Computed values

We ran HSE06+D3(BJ) on 2H-VTe2 (P63/mmc) (remark: without LO-TO splitting) and found that its top zone-centre optical mode is 334 cm-1.

When Sn₄Zn₃MgSc₄ (Imm2) is calculated with DFT (PBEsol) (remark: without LO-TO splitting), the top zone-centre optical mode is 319 cm-1.

We ran PBEsol+U on IrTiBa₄O₈ (Cmmm) (remark: has imaginary modes; without LO-TO splitting) and found that its top zone-centre optical mode is 735 cm-1.

When Y3LuCo4 (Cm) is calculated with PET-MAD-S 1.6 (machine-learned potential) (remark: without LO-TO splitting), the top zone-centre optical mode is 287 cm-1.

When B₂Al₄N₅P (P3m1) is calculated with HSE06 hybrid DFT (remark: without LO-TO splitting), the top zone-centre optical mode is 1145 cm-1.

When SrZnC₂O₆ (R3̄) is calculated with r2SCAN meta-GGA (remark: without LO-TO splitting), the top zone-centre optical mode is 1420 cm-1.

We ran r2SCAN meta-GGA on InMnCu₂S₄ (I4̄2m) (remark: without LO-TO splitting) and found that its top zone-centre optical mode is 339 cm-1.

When Ge₃Sb₂S₆ (R3m) is calculated with rVV10 (remark: without LO-TO splitting), the top zone-centre optical mode is 293 cm-1.

When W₂SeS₂Te (Cm) (ε_[001] = +1%, uniaxial) is calculated with rVV10 (remark: without LO-TO splitting), the top zone-centre optical mode is 390 cm-1.

When CuZn₂Y₂ (C2/m) is calculated with r2SCAN meta-GGA (remark: without LO-TO splitting), the top zone-centre optical mode is 204 cm-1.

When Hg₂PoTe (P4/mmm) (ε_[110] = +1%, uniaxial) is calculated with r2SCAN meta-GGA (remark: without LO-TO splitting), the top zone-centre optical mode is 112 cm-1.

We ran r2SCAN meta-GGA on TiAl₁₀Ba₃O₂₀ (C2/m) (remark: without LO-TO splitting) and found that its top zone-centre optical mode is 942 cm-1.

We ran PET-MAD-S 1.6 (machine-learned potential) on Zr₃MgC (Pm3̄m) (remark: without LO-TO splitting) and found that its top zone-centre optical mode is 537 cm-1.

When MnTa2O6 (C2/m) is calculated with DFT (PBEsol) (remark: without LO-TO splitting), the top zone-centre optical mode is 822 cm-1.

When Cs4Pa3O10 (I4/mmm) is calculated with r2SCAN meta-GGA (remark: without LO-TO splitting), the top zone-centre optical mode is 628 cm-1.

We ran DFT (PBEsol) on Hg₄SSeTe₂ (P3m1) (remark: without LO-TO splitting) and found that its top zone-centre optical mode is 242 cm-1.

When K2GeBr4 (C2/m) is calculated with HSE06 hybrid DFT (remark: without LO-TO splitting), the top zone-centre optical mode is 150 cm-1.

When ZnRh₅ (P4/mmm) (+1.6% (001) biaxial strain) is calculated with DFT (PBEsol) (remark: without LO-TO splitting), the top zone-centre optical mode is 241 cm-1.

We ran PET-OMat-S (machine-learned potential) on Ni₅Pd (P6̄2m) (remark: without LO-TO splitting) and found that its top zone-centre optical mode is 270 cm-1.

We ran PET-OMAD-S (machine-learned potential) on Cu₃Ti (P6₃/mmc) (remark: without LO-TO splitting) and found that its top zone-centre optical mode is 263 cm-1.

We ran PBEsol+D4 on magnesium selenide (MgSe) (P4₂/mnm) ((100) plane strained biaxially by +1.6%, remaining dimensions unchanged) (remark: without LO-TO splitting) and found that its top zone-centre optical mode is 301 cm-1.

When Al₂GaScN₄ (P4̄2m) is calculated with DFT (PBEsol) (remark: without LO-TO splitting), the top zone-centre optical mode is 699 cm-1.

When BiBa₂PO₆ (Fm3̄m) is calculated with DFT (PBEsol) (remark: without LO-TO splitting), the top zone-centre optical mode is 735 cm-1.

We ran DFT (PBEsol) on Cd₃Be₂S₃Se₂ (R3m) (remark: without LO-TO splitting) and found that its top zone-centre optical mode is 603 cm-1.

We ran r2SCAN meta-GGA on lithium ytterbium oxide (LiYbO₂) (I4₁/amd) (remark: without LO-TO splitting) and found that its top zone-centre optical mode is 515 cm-1.

When PdNb₅ (Cmmm) (+1% (010) biaxial strain) is calculated with r2SCAN meta-GGA (remark: without LO-TO splitting), the top zone-centre optical mode is 229 cm-1.

When AlTa₂C MAX phase (P6₃/mmc) is calculated with r2SCAN+D4 (remark: without LO-TO splitting), the top zone-centre optical mode is 670 cm-1.

We ran HSE06 hybrid DFT on HfCdAu₂Se₂Te₂ (Fmm2) (remark: without LO-TO splitting) and found that its top zone-centre optical mode is 223 cm-1.

We ran r2SCAN meta-GGA on monoclinic aluminum orthoniobate (ε_[010] = +1.5%, uniaxial) (remark: without LO-TO splitting) and found that its top zone-centre optical mode is 935 cm-1.

When ZrPtPdZn (F-43m) is calculated with HSE03 (remark: without LO-TO splitting), the top zone-centre optical mode is 187 cm-1.

We ran r2SCAN+rVV10 on CuN₂F₂ (C2/m) (remark: without LO-TO splitting) and found that its top zone-centre optical mode is 2414 cm-1.

We ran DFT (PBEsol) on TiZr₂Mg₂ (I4/mmm) (remark: without LO-TO splitting) and found that its top zone-centre optical mode is 256 cm-1.